Computed values

## CrO6PuTl (space group P-31c, #163)
r2SCAN+U results
volume magnetization μ_0M: 0.51 T

## Co5RuZr6 (space group Cmmm, #65)
r²SCAN results
volume magnetization μ_0M: 0.30 T
electron spin polarisation at ε_F: 59 %

## CoGd6Te2 (space group P-62m, #189)
r2SCAN+rVV10 results
volume magnetization μ_0M: 2.24 T
electron spin polarisation at ε_F: -8 %

## Am2O8Ti3 (space group C2/m, #12)
r2SCAN+U results
volume magnetization μ_0M: 0.96 T
electron spin polarisation at ε_F: 100 %